{"compound": "CaTi11O20", "space_group": "P-1, triclinic", "method": "r2SCAN+U", "electron DOS mass mde [mₑ]": 6.5, "effective density of states in the conduction band at 300 K [cm⁻³]": 4.2e+20, "energy of the next same-spin conduction band above the lowest conduction band [eV]": 0.01, "hole density-of-states effective mass [mₑ]": 12, "Nv at 300 K [cm⁻³]": 1e+21, "E(VB) − E(VB−1) in the spin channel of the valence-band maximum [eV]": 0.08}
{"compound": "Co2AlSi2(01-11)/Na2S(110) interface, fit 4", "method": "r2SCAN+rVV10", "shortest distance across the interface [Å]": 2.42, "interface dipole Δ [eV]": 2.13}
{"compound": "TlTa(PO4)2", "space_group": "C2/m, monoclinic", "method": "r2SCAN", "formation energy relative to the convex hull [meV/atom]": 0.0, "atomization energy per atom [eV/atom]": 5.77, "volumetric mass density [g/cm^3]": 5.05, "E_form (SOC) [eV/atom]": -2.456}
{"compound": "stannous sulfate", "space_group": "P21/m, monoclinic", "method": "r2SCAN+rVV10", "magnetic moment per atom [μ_B/atom]": 0.00}
{"compound": "CsCo2P2", "space_group": "I4/mmm, tetragonal", "method": "r2SCAN", "electric field gradient Vzz at Cs [×10²¹ V/m²]": -12.0, "Cs quadrupolar asymmetry parameter ηQ": 0.00, "absolute value of the nuclear quadrupole coupling constant of cesium [MHz]": 0.993, "highest Cs NQR frequency [MHz]": 0.213, "electric field gradient Vzz at Co [×10²¹ V/m²]": -1.93, "Co quadrupolar asymmetry parameter ηQ": 0.00}
{"compound": "LiBaAgGeS4", "space_group": "I-4, tetragonal", "system": "temp. 300 K", "method": "r2SCAN", "ω at 50% κph accumulation [cm⁻¹]": 29, "ω at 90% κph accumulation [cm⁻¹]": 83}
{"compound": "non-crystalline Se0.56Ge0.27Te0.17", "method": "r2SCAN+rVV10", "remark": "a learned potential made the glass", "electronic dielectric constant εel": 7.47, "static permittivity εs": 10.7}
{"compound": "interfacial Te occupying Ge or Si lattice sites in the SiO2/Si0.75Ge0.25(001) heterostructure", "system": "2D concentration of 1.66×10¹⁴ atoms per cm²", "method": "r2SCAN", "remark": "another sort of site lies lower; energies inside the oxide are probably several eV too high; a lone dopant may differ; an idealized interface; this method failed its lab check", "energy change on moving the impurity from the main interface site to the Ge site in the bulk of Si0.75Ge0.25 [eV]": 0.58, "energy change on moving the impurity from the main interface site to the Si site in the bulk of Si0.75Ge0.25 [eV]": 0.57, "energy change on moving the dopant from the main interface site to the Si site in the sixth atomic layer on the Si0.75Ge0.25 side [eV]": 0.53, "relative energy (substituting for Si in atomic layer 3 of Si0.75Ge0.25, vs. main interface site) [eV]": 0.15, "relative energy (substituting for Ge in atomic layer 3 of Si0.75Ge0.25, vs. main interface site) [eV]": 0.00, "E(Si site, 2nd Si0.75Ge0.25 atomic layer) − E(main interface site) [eV]": 0.41}
{"compound": "Pt2CuAl", "space_group": "P4/mmm, tetragonal", "system": "Li_Pt center, on 1 of 16 sublattice sites", "method": "r2SCAN+SOC", "density of electronic states g(E) within roughly 0.4 eV on either side of the Fermi level [states/eV per atom]": 0.214}
{"compound": "In4GaPAs4", "space_group": "R3m, rhombohedral", "system": "+1.5% (0001) biaxial strain", "method": "r2SCAN", "V/N [A^3/atom]": 27.4}
{"compound": "Zr3Te2Se", "space_group": "C2/m, monoclinic", "method": "BEEF-vdW", "density of electronic states g(E) within roughly 0.4 eV on either side of the Fermi level [states/eV per atom]": 0.631}
{"compound": "In2Se", "space_group": "P63/mmc", "method": "WC", "density of electronic states g(E) within roughly 0.2 eV on either side of the Fermi level [states/eV per atom]": 0.320}
{"compound": "Sc4CoIr2Zn", "space_group": "R-3m", "method": "r2SCAN", "distance between the nearest scandium and cobalt atoms [Å]": 2.73, "distance between the nearest scandium and iridium atoms [Å]": 2.76, "distance between the nearest scandium and zinc atoms [Å]": 2.81}
{"compound": "hexagonal Yb2Fe17", "method": "r2SCAN", "magnetic moment per atom [μ_B/atom]": 2.37}
{"compound": "Nb5Mn", "space_group": "Cmmm, orthorhombic", "method": "r2SCAN", "remark": "without LO-TO splitting", "top zone-centre optical mode [cm⁻¹]": 252}
{"compound": "TaZnGaSi", "space_group": "I-4m2, tetragonal", "method": "HSE06", "frequency of the lowest Γ-point optical mode (negative values denote imaginary frequencies) [cm⁻¹]": 70.30}